Calculated properties

| Compound | Space group | Method | Remark | Result |
|---|---|---|---|---|
| Y3Sc2Zn3 | Immm | DFT-r2SCAN | - | shear modulus 35.2 GPa; Young's modulus 88.6 GPa; Poisson ratio 0.26; density 4.94 g/cm³; hydrostatic bulk modulus 61.5 GPa; universal anisotropy index 0.48 |
| MnZrO$_3$ | R3c, #161 | r2SCAN+U | - | calculated non-polar reference's band gap 3.46 eV |
| MgCd$_4$S$_5$ | R3m, #160 | r2SCAN and r2SCAN+rVV10 | signs depend on the cell's orientation | ions' part of the Pockels coefficient (r33) 0.61 pm/V; ions' part of the Pockels coefficient (r22) -0.78 pm/V; ions' part of the Pockels coefficient (r13) -0.58 pm/V; ions' part of the Pockels coefficient (r51) -0.56 pm/V |
| Fe$_2$HfF$_8$ | I-42m, #121 | r2SCAN+U | - | electron density of states mass 4.1 m_e; effective density of conduction states at 300 K 2.1e+20 per cm³; distance to the next conduction band of its spin 0.07 eV; hole density of states mass 25 m_e; effective density of valence states at 300 K 3.1e+21 per cm³; distance to the next valence band of its spin 2.02 eV |